DFT results

formula	space group	system	functional	result	experiment
AlB2-type TiB<sub>2</sub>	-	-	DFT (PBEsol)	absolute entropy at 298.15 K 27.279 J/(mol K)	standard entropy = 28.49 J/(mol K) (AlB2 type, 298 K)
SnSiO<sub>4</sub>	I4<sub>1</sub>/a	-	PET-OMAD-S (machine-learned potential)	lowest optical phonon frequency at Γ (imaginary shown as negative) 153.9 1/cm; coefficient of linear expansion at 300 K averaged over the three principal axes 6.727 10⁻⁶/K; macroscopic Grüneisen parameter at 300 K 1.293; heat capacity at 300 K under constant pressure 102.78 J/(mol K); absolute entropy at 298.15 K 88.68 J/(mol K)	-
AlN	F-43m	-	PET-OMAD-S (machine-learned potential)	coefficient of linear expansion at 300 K averaged over the three principal axes 3.198 10⁻⁶/K; macroscopic Grüneisen parameter at 300 K 0.765; heat capacity at 300 K under constant pressure 30.90 J/(mol K); absolute entropy at 298.15 K 21.16 J/(mol K)	AlN (P63mc): linear thermal expansion coefficient = 4.4 10⁻⁶/K (ceramic, >99.8% purity); AlN (wurtzite, P63mc): heat capacity = 30 J/(mol K) (300 K), standard entropy = 20 J/(mol K) (298 K)
NaIn2	Imma	-	a learned potential, harmonic, on a structure that the potential relaxed and DFT didn't	first phononic band gap edge ratio from a machine-learned interatomic potential (upper/lower, 1 when there is no gap) 1; ZPE (MLIP) 18.8 meV per atom; vibrational entropy at 298 K from a machine-learning potential 138.6 J/(mol K)	-
ScAlRh<sub>2</sub>	P4/mmm	-	DFT (PBEsol)	coefficient of linear expansion at 300 K averaged over the three principal axes 8.905 10⁻⁶/K; macroscopic Grüneisen parameter at 300 K 1.844; heat capacity at 300 K under constant pressure 93.00 J/(mol K); absolute entropy at 298.15 K 110.32 J/(mol K)	-
ZrScN<sub>2</sub>	P4/mmm	-	PET-OMAD-S (machine-learned potential)	coefficient of linear expansion at 300 K averaged over the three principal axes 6.082 10⁻⁶/K; macroscopic Grüneisen parameter at 300 K 1.505; heat capacity at 300 K under constant pressure 76.32 J/(mol K); absolute entropy at 298.15 K 63.76 J/(mol K)	-
LaAu<sub>3</sub>In<sub>4</sub>	P4/mmm	element: La	r2SCAN, harmonic, at constant volume	harmonic vibrational heat capacity at 298 K calculated with r2SCAN 195.2 J/(mol K)	-
ZnGeN<sub>2</sub>	Pna2<sub>1</sub>	temperature: 300	PET-MAD, anharmonic (SCPH), at 300 K, on a structure that the potential relaxed and DFT didn't	V(300 K) from SCPH with an ML potential 11.45 A^3/atom; SCPH vibrational entropy S<sub>vib</sub> at 300 K (MLIP) 67.2 J/(mol K)	-
chalcopyrite GaAlP<sub>2</sub>	-	-	PET-OMAD-S (machine-learned potential)	lowest optical phonon frequency at Γ (imaginary shown as negative) 105.8 1/cm; coefficient of linear expansion at 300 K averaged over the three principal axes 3.273 10⁻⁶/K; macroscopic Grüneisen parameter at 300 K 0.453; heat capacity at 300 K under constant pressure 85.48 J/(mol K); absolute entropy at 298.15 K 98.00 J/(mol K)	-
LiBaSrAu	Pmmn	-	PET-OMAD, harmonic, at constant volume, on a structure that the potential relaxed and DFT didn't	harmonic phonon heat capacity at 298 K calculated with a machine-learned potential 96.0 J/(mol K)	-
rock-salt ScN	Fm-3m	-	DFT (PBEsol)	coefficient of linear expansion at 300 K averaged over the three principal axes 7.643 10⁻⁶/K; macroscopic Grüneisen parameter at 300 K 1.756; heat capacity at 300 K under constant pressure 38.04 J/(mol K); absolute entropy at 298.15 K 29.70 J/(mol K)	linear thermal expansion coefficient = 8.4 10⁻⁶/K (face-centred cubic, 293 to 1343 K), heat capacity = 37 J/(mol K), standard entropy = 7.1 cal/(mol K) (298 K)
zinc-blende AlP	F-43m	-	PET-OMAD-S (machine-learned potential)	coefficient of linear expansion at 300 K averaged over the three principal axes 2.831 10⁻⁶/K; macroscopic Grüneisen parameter at 300 K 0.419; heat capacity at 300 K under constant pressure 41.48 J/(mol K); absolute entropy at 298.15 K 43.02 J/(mol K)	linear thermal expansion coefficient = 4.5 10⁻⁶/K (300 K), heat capacity = 42.2 J/(mol K) (zincblende), standard entropy = 47 J/(mol K) (zinc blende, 298 K)